Calculated properties

According to r2SCAN+rVV10, Ba₂Mn₂Bi₂O (P6₃/mmc) has a magnitude of the Mn spin magnetic moment with spin-orbit coupling of 3.66 μB.
According to vdW-DF3-opt2, the (100) surface plane of Ta₃W₂Mo (P2/m) (thickness t = 8.4 Å) (remark: doubtful: it includes the strain energy of another functional's geometry) has an E_surf of 3.48 J/m^2.
At the r2SCAN+rVV10 level, SrTe₃S₆ (Cmc2₁) (remark: has imaginary modes) shows a phonon ω_min (imaginary modes negative) of -24 cm-1, a maximum phonon frequency of 355 cm-1 and a highest LO phonon frequency at Γ of 355 cm-1.
At the DFT (r2SCAN) level, Sr₂Rh₄InSb₃ (P4̄m2) shows a net spin magnetisation including spin-orbit coupling of 0.52 μB per formula unit.